Computed values

| Crystal | Space group | Case | Method | Result |
|---|---|---|---|---|
| Lu3IrCo2 | P-3m1 | on the lattice of Sc3IrCo2 | PBEsol+DMFT | electronic heat capacity coefficient γ 9.618 mJ/(mol K²) |
| intermetallic Mg₅Au | P6̄2m | - | r²SCAN | energy above hull 67 meV/atom; cohesive energy 2.22 eV/atom; states at Fermi level 0.26 per eV per atom; unenhanced Sommerfeld coefficient 3.66 mJ/(mol K²); density 4.44 g/cm³; formation energy with spin-orbit coupling -0.229 eV/atom |
| C40 Si₂V(112̄0) | - | 5.3 Å slab | PBEsol+DMFT | electronic heat capacity coefficient γ 7.971 mJ/(mol K²) |
| NbMoTe₄ (niobium molybdenum telluride) | P3̄m1 | - | PBEsol+DMFT | electronic heat capacity coefficient γ 10.332 mJ/(mol K²) |
| VRuPt2 | Pmmn | - | r²SCAN | energy above hull 43 meV/atom; cohesive energy 6.00 eV/atom; states at Fermi level 0.58 per eV per atom; unenhanced Sommerfeld coefficient 5.44 mJ/(mol K²); density 15.78 g/cm³; formation energy with spin-orbit coupling -0.414 eV/atom |
| PdV₄Se₈ (palladium vanadium selenide) | F4̄3m | - | r²SCAN | energy above hull 60 meV/atom; cohesive energy 4.10 eV/atom; states at Fermi level 0.60 per eV per atom; unenhanced Sommerfeld coefficient 18.5 mJ/(mol K²); density 5.78 g/cm³ |
| LaRuPF | P4/nmm | - | r²SCAN | energy above hull 0.0 meV/atom; cohesive energy 5.94 eV/atom; states at Fermi level 0.54 per eV per atom; unenhanced Sommerfeld coefficient 5.04 mJ/(mol K²); density 7.04 g/cm³ |
| YNi₂Si₂ (yttrium nickel silicide) | P4/nmm | - | r²SCAN | energy above hull 0.0 meV/atom; cohesive energy 5.42 eV/atom; states at Fermi level 0.50 per eV per atom; unenhanced Sommerfeld coefficient 5.90 mJ/(mol K²); density 5.95 g/cm³ |
| intermetallic Sr₂Cu₁₂Zn₅ | R3̄m | - | r²SCAN | energy above hull 48 meV/atom; cohesive energy 3.11 eV/atom; states at Fermi level 0.38 per eV per atom; unenhanced Sommerfeld coefficient 16.9 mJ/(mol K²); density 7.49 g/cm³ |
| Fe₂C (iron carbide) | I4/mcm | lattice parameters set to Fe₂B values | PBEsol+DMFT | electronic heat capacity coefficient γ 35.61 mJ/(mol K²) |
| Na₂Cu₂MnTe₄ (sodium copper manganese telluride) | C2/m | - | r²SCAN | energy above hull 33 meV/atom; cohesive energy 3.01 eV/atom; states at Fermi level 0.44 per eV per atom; unenhanced Sommerfeld coefficient 9.36 mJ/(mol K²); density 5.47 g/cm³; formation energy with spin-orbit coupling -0.538 eV/atom |
| Sr₂Mn₂CmO₇ | I4/mmm | - | r2SCAN+U | energy above hull 10 meV/atom; states at Fermi level 0.07 per eV per atom; unenhanced Sommerfeld coefficient 0.19 ×10⁻⁴ k_B/K per atom; density 7.23 g/cm³; net moment 0.00 μB per formula unit; formation energy with spin-orbit coupling -2.785 eV/atom |